DFT results

Within MACE-MPA-0 (machine-learned potential), Ni2Ga (space group Cmmm) is found to have a conventional cell volume (Z = 2) of 72.01 Å³ and a volume per atom of 12.00 Å³.
C15 ZrFe2 (space group Fd-3m) was studied in EAM (force field), where its unit cell volume equals 328.2 Å³ and its number of atoms in the cell equals 24.
Within r²SCAN, Co4HfZrSi4 (space group P4/mmm) is found to have a cell volume (10 atoms) of 131.6 Å³.
Within HSE06+D3, Mg2Al2S2Se3 (space group P-3m1) is found to have a unit cell volume of 197.7 Å³, a number of formula units Z of 1 and a volume per atom of 21.97 Å³.
Within PET-OMAD-S (machine-learned potential), chalcopyrite AgAlTe2 is found to have a cell volume V of 480.2 Å³, a number of atoms in the cell of 16 and a volume per atom of 30.02 Å³.
RhHg2 (space group P4/mmm) was studied in r2SCAN+rVV10, where its unit cell volume (3 atoms) equals 62.58 Å³.
Within r²SCAN, Cs4TeSeS4 (space group Cm) is found to have a unit-cell volume of 731.7 Å³ and a number of atoms in the cell of 20.
Within vdW-DF-cx, CdInGa4 (space group I-4m2) is found to have a volume of the unit cell (Z = 2) of 254.5 Å³.